InGaTe2 (space group C2/m); r2SCAN meta-GGA; unit-cell volume: 554.2 Å³; number of formula units Z: 4
InSc$_2$B$_2$N$_5$ (space group Immm, orthorhombic); GGA-PBEsol; unit-cell volume (20 atoms): 196.4 Å³
V$_2$Nb$_3$TaC$_6$ (space group C2/m, monoclinic); GGA-PBEsol; unit-cell volume: 247.3 Å³; number of atoms in the cell: 24
PtBa$_8$O$_2$ (space group C2/m, monoclinic); r²SCAN+rVV10; unit-cell volume (Z = 2): 1078 Å³
InCu$_2$Ca$_2$ (space group Immm, orthorhombic); r2SCAN meta-GGA; unit-cell volume: 222.9 Å³; number of formula units Z: 2
Bi3Se2Br (space group Cmmm); r²SCAN+rVV10; unit-cell volume: 349.2 Å³; number of formula units Z: 2
AlAg$_2$Zr$_3$ (space group P4/mmm, tetragonal); r2SCAN meta-GGA; unit-cell volume (6 atoms): 116.8 Å³
2H-ZnSe; GGA-PBEsol; unit-cell volume: 89.82 Å³; number of atoms in the cell: 4
SnRaNa$_2$Se$_4$ (space group I$\bar{4}$2m, tetragonal); r²SCAN+D3(BJ); unit-cell volume (16 atoms): 485.5 Å³
TaMoTiSe$_6$ (space group P3m1, trigonal); DFT-LDA; unit-cell volume: 176.4 Å³; number of formula units Z: 1
ZnPd$_2$Zr (space group I4/mmm, tetragonal); HISS; unit-cell volume: 128.1 Å³; number of atoms in the cell: 8
ZnTi$_4$B$_6$ (space group P$\bar{6}$m2, hexagonal); r2SCAN meta-GGA; unit-cell volume: 110.9 Å³; number of atoms in the cell: 11
LiAsSeS (space group Cc, monoclinic); r²SCAN+D4; unit-cell volume: 329.8 Å³; number of atoms in the cell: 16
WSi (space group P2$_1$3, cubic); r2SCAN meta-GGA; unit-cell volume (Z = 4): 114.8 Å³; volume per atom: 14.35 Å³
LiSiBO4 (space group C2221); r2SCAN meta-GGA; unit-cell volume: 528.6 Å³; number of formula units Z: 8
Ru$_5$Mn$_2$Cr (space group Cm, monoclinic); r2SCAN meta-GGA; unit-cell volume: 214.9 Å³; number of atoms in the cell: 16
Mg$_2$Cd$_2$SeTe$_3$ (space group P3m1, trigonal); HSE03; unit-cell volume (8 atoms): 262.4 Å³
FeCo (space group Pm$\bar{3}$m, cubic); GGA-PBEsol; unit-cell volume: 21.88 Å³; number of atoms in the cell: 2
SrGeB$_2$O$_6$ (space group R$\bar{3}$, rhombohedral); r2SCAN meta-GGA; unit-cell volume (hexagonal axes, 30 atoms): 324.6 Å³
CdSb-type ZnAs; revPBE+D3; unit-cell volume (16 atoms): 299.5 Å³
S (space group P4$_2$/mnm, tetragonal); DFT-LDA; unit-cell volume (4 atoms): 81.67 Å³
Zn$_4$PbSeTe$_4$ (space group R3m, rhombohedral); GGA-PBEsol; unit-cell volume (hexagonal axes): 886.3 Å³; number of atoms in the cell: 30
Cs2S3 (space group Cmc21); GGA-PBEsol; unit-cell volume: 658.3 Å³; number of atoms in the cell: 20
HfZrN (space group P3m1); GGA-PBEsol; unit-cell volume (3 atoms): 46.77 Å³
GaCo$_2$Sr$_2$Ge (space group P4mm, tetragonal); GGA-PBEsol; unit-cell volume: 131.4 Å³; number of formula units Z: 1
Al2InGaTe2Se2 (space group Pm, No. 6); r²SCAN+D3(BJ); unit-cell volume: 460.6 Å³; number of formula units Z: 2
Nb$_3$TlO$_8$ (space group Cmcm, orthorhombic); r2SCAN meta-GGA; unit-cell volume: 746.4 Å³; number of atoms in the cell: 48; volume per atom: 15.55 Å³
In3ScN4 (space group P3m1); SevenNet-l3i5 (machine-learned potential); unit-cell volume: 125.4 Å³; number of formula units Z: 1
Ti$_2$W$_3$Ta$_3$ (space group Immm, orthorhombic); HSE06 hybrid DFT; unit-cell volume (Z = 2): 269.5 Å³; volume per atom: 16.85 Å³
V$_2$Ru$_3$O$_{10}$ (space group P4$_2$/mnm, tetragonal); r2SCAN meta-GGA; unit-cell volume: 304.5 Å³; number of atoms in the cell: 30
Hf$_4$Se (space group I$\bar{4}$2d, tetragonal); r2SCAN meta-GGA; unit-cell volume (20 atoms): 423.4 Å³; volume per atom: 21.17 Å³
SnSiGe$_2$ (space group R3m, rhombohedral); GGA-PBEsol; unit-cell volume (hexagonal axes, 12 atoms): 297.1 Å³; volume per atom: 24.76 Å³